Calculated properties

| crystal | symmetry | theory | remark | result |
|---|---|---|---|---|
| ordered AgIn₀.₅Ga₀.₅Te₂ | I4̄, tetragonal | Boltzmann equation in r²SCAN | - | ratio of the best direction's lattice thermal conductivity to the worst's at 300 K by the Boltzmann equation in r2SCAN 1.03; lattice thermal conductivity in its worst direction at 300 K by the Boltzmann equation in r2SCAN 1.67 W/(m K); mean width of the phonons, as a share of their frequency, in r2SCAN at 300 K 4.0 %; mean lattice thermal conductivity at 300 K by the Boltzmann equation in r2SCAN 1.71 W/(m K) |
| BeCdSi2As4 | I-4 | Boltzmann equation in r²SCAN | - | ratio of the best direction's lattice thermal conductivity to the worst's at 300 K by the Boltzmann equation in r2SCAN 1.23; lattice thermal conductivity in its worst direction at 300 K by the Boltzmann equation in r2SCAN 14.47 W/(m K); mean width of the phonons, as a share of their frequency, in r2SCAN at 300 K 0.5 %; mean lattice thermal conductivity at 300 K by the Boltzmann equation in r2SCAN 16.66 W/(m K) |
| Ag2BeSnTe4 | I-42m | Boltzmann equation in r²SCAN+rVV10 | without scattering by electrons | ratio of the best direction's lattice thermal conductivity to the worst's at 300 K by the Boltzmann equation in r2SCAN 1.47; lattice thermal conductivity in its worst direction at 300 K by the Boltzmann equation in r2SCAN 1.49 W/(m K); mean lattice thermal conductivity in r2SCAN with dispersion forces at 300 K 1.96 W/(m K) |